First-principles data

NbC$_{2}$ (P6/mmm) by r²SCAN => density of states within about 0.2 eV of the Fermi energy 0.435 states/eV per atom, mean Fermi velocity ⟨v$_{F}$⟩ 8.403 10⁵ m/s, directionally averaged bare plasma frequency 10.10 eV, ab-plane unscreened plasma frequency 10.02 eV, intraband plasma energy for polarisation parallel to the c axis 10.27 eV, bulk resistivity × MFP, directional mean 4.468 10⁻¹⁶ Ω m²